PBEsol+DMFT at 600 K with a fixed double counting, paramagnetic predicts that orthorhombic Ti3O2F5 [Immm, No. 71] (double counting: fixed, kelvin: 600) has a computed paramagnetic-phase band gap from dynamical mean-field theory of 0.0 eV, a DMFT mass enhancement of 1.9, a coefficient of the T-linear electronic heat capacity per formula unit in DMFT of 30.8 mJ/(mol K²), a largest long-time local moment (z component, paramagnetic DMFT) of 0.5 μB and a maximum instantaneous local moment along a single axis (DMFT) of 1.33 μB. PBEsol+DMFT at 600 K, paramagnetic gives trigonal Be2Fe(PO4)2 [P-3, No. 147] (double counting: following, kelvin: 600) a computed paramagnetic-phase band gap from dynamical mean-field theory of 4.8 eV, a largest long-time local moment (z component, paramagnetic DMFT) of 3.9 μB and a maximum instantaneous local moment along a single axis (DMFT) of 3.91 μB. PBEsol+DMFT at 600 K, paramagnetic gives rhombohedral MnTcO3 [R-3, No. 148] (double counting: following, kelvin: 600) a computed paramagnetic-phase band gap from dynamical mean-field theory of 1.4 eV, a largest long-time local moment (z component, paramagnetic DMFT) of 4.8 μB and a maximum instantaneous local moment along a single axis (DMFT) of 4.81 μB. PBEsol+DMFT at 600 K with a fixed double counting, paramagnetic predicts that cubic Co3NbN4 [P-43m, No. 215] (double counting: fixed, kelvin: 600) has a computed paramagnetic-phase band gap from dynamical mean-field theory of 0.0 eV, a DMFT mass enhancement of 2.5, a coefficient of the T-linear electronic heat capacity per formula unit in DMFT of 64.2 mJ/(mol K²), a largest long-time local moment (z component, paramagnetic DMFT) of 1.0 μB and a maximum instantaneous local moment along a single axis (DMFT) of 1.84 μB. PBEsol+DMFT at 600 K with J = 0.62 eV and a fixed double counting, paramagnetic predicts that tetragonal YCrFeSi2 [I-4m2, No. 119] (j: 0.62, double counting: fixed, kelvin: 600) has a computed paramagnetic-phase band gap from dynamical mean-field theory of 0.0 eV, a largest long-time local moment (z component, paramagnetic DMFT) of 1.8 μB and a maximum instantaneous local moment along a single axis (DMFT) of 2.59 μB. PBEsol+DMFT at 600 K with a fixed double counting, paramagnetic gives tetragonal KFeP [P4/nmm, No. 129] (double counting: fixed, kelvin: 600) a computed paramagnetic-phase band gap from dynamical mean-field theory of 0.0 eV, a DMFT mass enhancement of 1.8, a coefficient of the T-linear electronic heat capacity per formula unit in DMFT of 10.2 mJ/(mol K²), a largest long-time local moment (z component, paramagnetic DMFT) of 0.8 μB and a maximum instantaneous local moment along a single axis (DMFT) of 1.97 μB. PBEsol+DMFT at 600 K with a fixed double counting, paramagnetic gives monoclinic LaTh2FeSb6 [C2, No. 5] (double counting: fixed, kelvin: 600) a computed paramagnetic-phase band gap from dynamical mean-field theory of 0.0 eV, a largest long-time local moment (z component, paramagnetic DMFT) of 2.1 μB and a maximum instantaneous local moment along a single axis (DMFT) of 2.41 μB. PBEsol+DMFT at 600 K with J = 0.44 eV and a fixed double counting, paramagnetic gives Co3ZnN [Pm-3m] (j: 0.44, double counting: fixed, kelvin: 600) a computed paramagnetic-phase band gap from dynamical mean-field theory of 0.0 eV, a DMFT mass enhancement of 1.7, a coefficient of the T-linear electronic heat capacity per formula unit in DMFT of 29.9 mJ/(mol K²), a largest long-time local moment (z component, paramagnetic DMFT) of 0.4 μB and a maximum instantaneous local moment along a single axis (DMFT) of 1.39 μB. PBEsol+DMFT at 600 K with a fixed double counting, paramagnetic predicts that orthorhombic SmMnCoSiC [Cmc21, No. 36] (remark: 4f levels left out; 4f moments left out) has a computed paramagnetic-phase band gap from dynamical mean-field theory of 0.0 eV, a DMFT mass enhancement of 2.1, a coefficient of the T-linear electronic heat capacity per formula unit in DMFT of 28.6 mJ/(mol K²), an instantaneous local moment from dynamical mean-field theory of 2.30 μB and a DMFT local moment m_loc on long timescales of 1.2 μB. PBEsol+DMFT at 600 K with J = 0.52 eV and a fixed double counting, paramagnetic predicts that hexagonal Nb2Mn3Si [P63/mmc, No. 194] (j: 0.52, double counting: fixed, kelvin: 600) has a computed paramagnetic-phase band gap from dynamical mean-field theory of 0.0 eV, a DMFT mass enhancement of 1.6, a coefficient of the T-linear electronic heat capacity per formula unit in DMFT of 44.5 mJ/(mol K²), a largest long-time local moment (z component, paramagnetic DMFT) of 0.6 μB and a maximum instantaneous local moment along a single axis (DMFT) of 1.94 μB. PBEsol+DMFT at 600 K, paramagnetic predicts that rhombohedral lanthanum titanium trioxide [R-3c, No. 167] (double counting: following, kelvin: 600) has a computed paramagnetic-phase band gap from dynamical mean-field theory of 0.0 eV, a DMFT mass enhancement of 2.7, a coefficient of the T-linear electronic heat capacity per formula unit in DMFT of 19.8 mJ/(mol K²), a largest long-time local moment (z component, paramagnetic DMFT) of 0.6 μB and a maximum instantaneous local moment along a single axis (DMFT) of 1.34 μB. Measurements on LaTiO3 (perovskite) find a band gap of 0.2 eV (Mott insulator). PBEsol+DMFT at 600 K, paramagnetic gives monoclinic ZnCo2MnO4 [Pm, No. 6] (double counting: following, kelvin: 600) a computed paramagnetic-phase band gap from dynamical mean-field theory of 2.3 eV, a largest long-time local moment (z component, paramagnetic DMFT) of 4.8 μB and a maximum instantaneous local moment along a single axis (DMFT) of 4.82 μB. PBEsol+DMFT at 600 K with a fixed double counting, paramagnetic predicts that hexagonal Zr2Fe3Ni9P7 [P-6, No. 174] (double counting: fixed, kelvin: 600) has a computed paramagnetic-phase band gap from dynamical mean-field theory of 0.0 eV, a DMFT mass enhancement of 1.8, a coefficient of the T-linear electronic heat capacity per formula unit in DMFT of 77.8 mJ/(mol K²), a largest long-time local moment (z component, paramagnetic DMFT) of 1.1 μB and a maximum instantaneous local moment along a single axis (DMFT) of 1.99 μB. PBEsol+DMFT at 600 K, paramagnetic gives Mg2ZnNi3O6 [C2/m] (double counting: following, kelvin: 600) a computed paramagnetic-phase band gap from dynamical mean-field theory of 4.4 eV, a largest long-time local moment (z component, paramagnetic DMFT) of 1.9 μB and a maximum instantaneous local moment along a single axis (DMFT) of 1.91 μB. PBEsol+DMFT at 600 K, paramagnetic predicts that rutile chromium dioxide [P42/mnm, No. 136] (double counting: following, kelvin: 600) has a computed paramagnetic-phase band gap from dynamical mean-field theory of 0.0 eV, a largest long-time local moment (z component, paramagnetic DMFT) of 1.9 μB and a maximum instantaneous local moment along a single axis (DMFT) of 2.36 μB. PBEsol+DMFT at 600 K with a fixed double counting, paramagnetic predicts that tetragonal MgNi2C [P4/mmm, No. 123] (double counting: fixed, kelvin: 600) has a computed paramagnetic-phase band gap from dynamical mean-field theory of 0.0 eV, a DMFT mass enhancement of 1.3, a coefficient of the T-linear electronic heat capacity per formula unit in DMFT of 14.9 mJ/(mol K²), a largest long-time local moment (z component, paramagnetic DMFT) of 0.1 μB and a maximum instantaneous local moment along a single axis (DMFT) of 1.02 μB.